Calculated properties

tetragonal K2SeI2Br4 [I4/m, #87] by r2SCAN+rVV10 -> electron effective mass 0.54 m0
IrAlCl6 [C2/m] by rev-vdW-DF2 (remark: doubtful) -> electron effective mass 4.16 m0